r2SCAN+rVV10 gives CaCl2-type calcium bromide (No. 58) a conventional cell volume (6 atoms) of 192.5 Å³.
DFT (r2SCAN) predicts that ordered Ga₀.₇₅Al₀.₂₅N (No. 121) has a conventional cell volume of 178.1 Å³ and a number of atoms in the cell of 16.
r2SCAN+U predicts that Rh₃NiBaO₈ (No. 166) has a conventional cell volume (hexagonal axes) of 593.6 Å³ and a number of formula units Z of 3.
DFT (PBEsol) predicts that Mg₃SiO (No. 221) has a conventional cell volume of 73.54 Å³ and a number of atoms in the cell of 5.
PBE+U gives CrNaAs₂O₇ (No. 4) a conventional cell volume (22 atoms) of 299.9 Å³ and a volume per atom of 13.63 Å³.
DFT (r2SCAN) predicts that Mg₃SeTe₂ (No. 12) has a conventional cell volume of 582.9 Å³ and a number of atoms in the cell of 24.
optB86b-vdW gives rhombohedral gallium fluoride a conventional cell volume (hexagonal axes, 24 atoms) of 277.2 Å³.
r2SCAN+U gives AlScMnO₄ (No. 62) a conventional cell volume (28 atoms) of 330.1 Å³.
DFT (PBEsol) gives K₃B₆O₁₀Br (No. 160) a conventional cell volume (hexagonal axes) of 786.6 Å³, a number of formula units Z of 3 and a volume per atom of 13.11 Å³.
hybrid DFT (HSE06) gives In4HgSeTe2 (P2/m) a conventional cell volume (Z = 1) of 227.0 Å³ and a volume per atom of 28.37 Å³.
DFT (r2SCAN) gives ordered Hf₀.₅Ti₀.₅Si₂ (No. 22) a conventional cell volume of 361.0 Å³ and a number of atoms in the cell of 24.
PBE+D3(BJ) predicts that ordered Mg₀.₂Zn₀.₈S₀.₂Se₀.₈ (No. 44) has a conventional cell volume (20 atoms) of 457.0 Å³.
DFT (PBE) gives IrW₂B₂ (No. 71) a conventional cell volume (Z = 2) of 114.8 Å³ and a volume per atom of 11.48 Å³.
DFT (r2SCAN) gives Y2AgIn2 (C2/m) a conventional cell volume (20 atoms) of 510.4 Å³.
bond-order (force field) gives Cd₂SeTe (No. 31) a conventional cell volume of 244.5 Å³ and a number of formula units Z of 2.
DFT (r2SCAN) predicts that Al₃Y₂C₃N (No. 187) has a conventional cell volume of 117.5 Å³ and a number of atoms in the cell of 9.
DFT (r2SCAN) predicts that TaInSr₂O₆ (No. 12) has a conventional cell volume of 270.3 Å³, a number of atoms in the cell of 20 and a volume per atom of 13.52 Å³.
r2SCAN+SOC predicts that ZnAgCa₂ (No. 123) has a conventional cell volume (4 atoms) of 98.74 Å³.
DFT (PBEsol) predicts that Al₃InP₄ (No. 38) has a conventional cell volume of 345.5 Å³ and a number of formula units Z of 2.
SevenNet-l3i5 (machine-learned potential) predicts that GaAlNa (No. 129) has a conventional cell volume of 133.5 Å³ and a number of atoms in the cell of 6.
DFT (PBEsol) gives α-quartz silica a conventional cell volume of 116.1 Å³ and a number of formula units Z of 3.
MACE-MPA-0 (machine-learned potential) predicts that Al₃PtBa (No. 107) has a conventional cell volume (Z = 2) of 223.0 Å³.
DFT (r2SCAN) predicts that magnesium hexaboride (MgB₆) (No. 221) has a conventional cell volume of 68.81 Å³ and a number of atoms in the cell of 7.
r2SCAN+rVV10 gives NbCuO₃ (No. 12) a conventional cell volume (40 atoms) of 531.2 Å³ and a volume per atom of 13.28 Å³.
r2SCAN+rVV10 predicts that Sn₅Se₄ (No. 14) has a conventional cell volume of 518.9 Å³ and a number of atoms in the cell of 18.
DFT (PBEsol) gives ordered Ga₀.₂Al₀.₈N (No. 87) a conventional cell volume of 170.3 Å³ and a number of atoms in the cell of 20.
r2SCAN+rVV10 gives Cu4SnTe4 (P63mc) a conventional cell volume (18 atoms) of 456.8 Å³ and a volume per atom of 25.38 Å³.
DFT (r2SCAN) predicts that SnTl₂S₃ (No. 12) has a conventional cell volume of 678.0 Å³ and a number of formula units Z of 4.
Stillinger-Weber (force field) gives Cd₆Te₃S₂Se (No. 8) a conventional cell volume of 711.4 Å³ and a number of atoms in the cell of 24.
DFT (r2SCAN) gives NH₄At (No. 44) a conventional cell volume (Z = 2) of 207.0 Å³ and a volume per atom of 17.25 Å³.
DFT-LDA predicts that NaCu3ZrSe2S2 (Cmm2) has a conventional cell volume (Z = 2) of 364.8 Å³.
DFT (PBEsol) gives ordered SnS₀.₂₅Se₀.₇₅ (No. 47) a conventional cell volume (8 atoms) of 205.5 Å³.